Simulation summary

HISS+SOC gives LuAuSi in P63mc a unit cell volume of 113.9 Å³ and a number of formula units Z of 2. hybrid DFT (HSE06) gives CaMg2As2 in P-3m1 a conventional cell volume (Z = 1) of 116.9 Å³. DFT-PBE predicts that InAl2N3 in P3m1 has a volume of the unit cell of 74.14 Å³, a number of atoms in the cell of 6 and a volume per atom of 12.36 Å³. rMS-RPBEl gives MgMnIrPt in F-43m (remark: not the ground state) a cell volume V (16 atoms) of 233.5 Å³. DFT-PBEsol gives NbV2Si in Ama2 a unit-cell volume (16 atoms) of 221.5 Å³. DFT-PBEsol predicts that RuSiS4 in Cmmm has a cell volume (Z = 2) of 201.3 Å³. DFT (r2SCAN) gives K3SrCaY3Mn4O16 in Pm a cell volume of 347.2 Å³ and a number of formula units Z of 1. DFT (r2SCAN) predicts that Ca8Mg3Zn3 in Amm2 has a conventional cell volume of 846.0 Å³ and a number of atoms in the cell of 28. r2SCAN+U predicts that Tl2AcPu3O12 in C2/m has a unit cell volume (Z = 2) of 619.9 Å³ and a volume per atom of 17.22 Å³. r2SCAN+rVV10 predicts that Ti4CO4 in P-3 has a volume of the unit cell of 275.1 Å³ and a number of atoms in the cell of 27. WC gives LiYSe2 in R-3m a cell volume V (hexagonal axes, 12 atoms) of 267.9 Å³. DFT-PBE gives Ti3InN in Pm-3m a unit cell volume (5 atoms) of 74.05 Å³. PET-OMat-S (machine-learned potential) gives FeCu3Co4Mn4Ni4 in I4mm a unit cell volume (Z = 2) of 370.6 Å³. MACE-MPA-0 (machine-learned potential) predicts that Hg2Al in P63mc has a unit cell volume (Z = 2) of 143.1 Å³ and a volume per atom of 23.85 Å³. HSE12s predicts that Cs2Hg3Hf2S8 in P-1 has a unit-cell volume (15 atoms) of 466.4 Å³. PET-OMat-S (machine-learned potential) gives MgCd3O4 in Cmmm a conventional cell volume of 204.0 Å³ and a number of formula units Z of 2. hybrid DFT (HSE06) predicts that Mn2Ti3O8 in C2/m has a unit cell volume of 292.2 Å³ and a number of formula units Z of 2. DFT-PBEsol gives Rb2NaRhCl6 in P-3m1 a unit cell volume (Z = 1) of 278.6 Å³. DFT (r2SCAN) predicts that TiTaAl in P63/mmc has a cell volume V of 99.45 Å³ and a number of atoms in the cell of 6. BKS (force field) predicts that SiO2 in Pna21 (remark: doubtful) has a unit-cell volume (12 atoms) of 178.6 Å³. MACE-MPA-0 (machine-learned potential) predicts that CoGe in Pnma has a unit cell volume (8 atoms) of 105.9 Å³. r2SCAN+U predicts that CuFeCrO3 in Cmcm has a cell volume of 238.1 Å³ and a number of formula units Z of 4. vdW-DF3-opt1 predicts that Hf5Ru3 in P4/mmm has a volume of the unit cell of 140.6 Å³ and a number of atoms in the cell of 8. GFN1-xTB (tight binding) gives SnGe2Si in Cm a conventional cell volume (16 atoms) of 407.4 Å³. DFT-PBEsol predicts that Ta2W3Re in Cmm2 has a unit cell volume of 193.0 Å³ and a number of formula units Z of 2. DFT (r2SCAN) predicts that TiCuGa2 in P4/mmm has a volume of the unit cell of 57.16 Å³, a number of formula units Z of 1 and a volume per atom of 14.29 Å³. MACE-MPA-0 (machine-learned potential) predicts that Co2PtCu4 in P1 has a unit cell volume (Z = 1) of 85.96 Å³. DFT (r2SCAN) gives CrCo2B4 in Immm a unit cell volume of 105.2 Å³ and a number of formula units Z of 2. DFT (LDA) gives Na5F7 in R-3m a cell volume (hexagonal axes) of 432.7 Å³, a number of formula units Z of 3 and a volume per atom of 12.02 Å³. DFT (r2SCAN) gives half-Heusler PdMnSb a volume of the unit cell of 239.3 Å³ and a number of atoms in the cell of 12. DFT-PBEsol gives Ba3Ru2O8 in R-3m a conventional cell volume (hexagonal axes, Z = 3) of 626.2 Å³. MACE-MPA-0 (machine-learned potential) gives Ag6AlAs in Pmm2 a cell volume (Z = 1) of 141.9 Å³ and a volume per atom of 17.73 Å³.